Simulation summary

## In4Al3P6Sb (space group R3m)
DFT-PBEsol results
unit cell volume (hexagonal axes): 1024 Å³
number of formula units Z: 3
volume per atom: 24.38 Å³

## indium(II) sulfide (space group P6_3/mmc)
DFT (LDA) results
conventional cell volume (Z = 4): 201.7 Å³

## MnRu4Si3 (manganese ruthenium silicide) (space group I4/mmm)
DFT (r2SCAN) results
unit cell volume: 200.8 Å³
number of formula units Z: 2
volume per atom: 12.55 Å³

## Co3GeSi (space group Cmcm)
DFT-PBEsol results
unit cell volume: 234.4 Å³
number of formula units Z: 4

## K2PdH6 (potassium palladium hydride) (space group Fm-3m)
DFT (r2SCAN) results
unit cell volume: 537.8 Å³
number of atoms in the cell: 36

## YZr2Ni2 intermetallic (space group I4/mmm)
hybrid DFT (HSE06) results
volume of the unit cell (Z = 2): 199.6 Å³

## lanthanum lutetium oxide (space group C2/m)
r²SCAN+D4 results
unit-cell volume: 292.1 Å³
number of formula units Z: 4

## CuAl5 intermetallic (space group C2/m)
EAM (force field) results
cell volume (Z = 2): 190.6 Å³

## Cd2Pb2SeS3 (space group C2)
DFT-PBEsol results
unit cell volume (16 atoms): 371.4 Å³

## KGaSnSe4 (potassium gallium tin selenide) (space group I222)
r²SCANh results
cell volume V: 445.1 Å³
number of formula units Z: 2

## ScHfW4 intermetallic (space group F-43m)
DFT (LDA) results
unit cell volume (Z = 4): 420.1 Å³

## Sc2S (scandium sulfide) (space group P-3m1)
r²SCAN+rVV10 results
unit cell volume (Z = 3): 186.1 Å³
volume per atom: 20.68 Å³